First-principles data

- CrB-type YGe in Cmcm, orthorhombic, [100] axis strained uniaxially by -3.6%: HSE06 lowest optical phonon at the zone centre (negative if imaginary) 112.3 cm⁻¹
- KLaZr2O6 in P4/mmm, tetragonal: PBEsol lowest optical phonon at the zone centre (negative if imaginary) -77.63 cm⁻¹
- BaSrO4 in Cmmm, orthorhombic: r²SCAN lowest optical phonon at the zone centre (negative if imaginary) -89.64 cm⁻¹, mean electronic relative permittivity 3.236, long-wavelength refractive index (mean over directions) 1.799
- vanadium dioxide(R): SevenNet-l3i5 (machine-learned potential) (remark: doubtful: it relaxed to a cell whose proportions differ from the given one's by over 8%) lowest optical phonon at the zone centre (negative if imaginary) 124.6 cm⁻¹
- RbTlCuAuI4 in C2, monoclinic, [100] axis strained uniaxially by +1%: HSE06 lowest optical phonon at the zone centre (negative if imaginary) 18.80 cm⁻¹
- Cu4NiCd in P4/mmm, tetragonal: MACE-MPA-0 (machine-learned potential) (remark: doubtful: it relaxed to a cell whose proportions differ from the given one's by over 8%) lowest optical phonon at the zone centre (negative if imaginary) 85.27 cm⁻¹
- VTi2SiC4 in P3m1, trigonal, in the TaTi2SiC4 lattice: MACE-MPA-0 (machine-learned potential) lowest optical phonon at the zone centre (negative if imaginary) 95.75 cm⁻¹
- AuCuGa2O4 in P-6m2, hexagonal, in the AgCuGa2O4 lattice: PBEsol lowest optical phonon at the zone centre (negative if imaginary) 50.75 cm⁻¹